First-principles data

Formula & Symmetry & Theory & Frequency of the most intense IR-active phonon [cm⁻¹] & IR intensity of the most intense mode [km/mol] & sum of infrared (IR) band intensities [km/mol] & Highest longitudinal-optic (LO) polar mode frequency [cm⁻¹] \\
\hline
NdVO4 & I4_1/amd, No. 141 & r2SCAN & 787 & 2786 & 5737 & 955 \\
Na3OCl & Pm-3m & r2SCAN & 421 & 592 & 1110 & 478 \\
BaYCuFeO5 & P4mm, No. 99 & PBEsol+U & 306 & 2788 & 6929 & 662 \\
Ag3TaTe4 & P-43m & r2SCAN+rVV10 and r2SCAN & 199 & 98.7 & 130 & 201 \\
La4N2SeS2 & C2/m, No. 12 & r2SCAN+rVV10 and r2SCAN & 442 & 2511 & 9337 & 593 \\
SnGe2F6 & C2/c & r2SCAN+rVV10 and r2SCAN & 330 & 557 & 3111 & 580 \\
scheelite-type CaMoO4 & I4_1/a, No. 88 & r2SCAN & 797 & 2107 & 4529 & 916 \\
CuRuTeO6 & C2/c, No. 15 & PBEsol+U & 497 & 2038 & 6697 & 684 \\
Ca2Co2B2P4O16(OH)2·4H2O & P-1 & r2SCAN+U and HSE06 & 3520 & 3968 & 35508 & 3728 \\
spinel MgIn2O4 & Fd-3m, No. 227 & r2SCAN & 366 & 3244 & 4104 & 615 \\
ZnMnTe2 & P-4m2 & r2SCAN+rVV10 and PBEsol+U & 195 & 171 & 523 & 220 \\
BaSbO2Cl & Cmcm, No. 63 & r2SCAN & 331 & 1249 & 2671 & 621 \\
Rh2(SeO3)3 & P6_3/m, No. 176 & r2SCAN & 547 & 3349 & 9416 & 879 \\
Ba2TiOF6 & Cc & r2SCAN & 660 & 1642 & 5069 & 912 \\
MgMnN2 & R-3m, No. 166 & r2SCAN and HSE06 & 455 & 4785 & 5981 & 717 \\
K2SiP2 & Ibam, No. 72 & r2SCAN+rVV10 and r2SCAN & 415 & 1203 & 1824 & 496 \\
Sr3MgPdO6 & R-3c & r2SCAN & 573 & 1652 & 6370 & 650 \\
CsErZnTe3 & Cmcm & r2SCAN+rVV10 and r2SCAN & 105 & 229 & 769 & 199 \\
RbReO4 & I41/a & r2SCAN & 924 & 975 & 1745 & 970 \\
YMgGaS4 & Imma, No. 74 & r2SCAN & 214 & 854 & 3942 & 394 \\
ZnMoO4 & P2_1/c, No. 14 & r2SCAN & 847 & 907 & 4270 & 971 \\
BaAg2SiF8 & P2/m, No. 10 & r2SCAN & 718 & 754 & 3347 & 783 \\
MnInF5 & C2/c, No. 15 & r2SCAN+U and HSE06 & 540 & 449 & 1693 & 636 \\
BiMg2O2(PO4) & Cmcm & r2SCAN & 322 & 1020 & 6626 & 1158 \\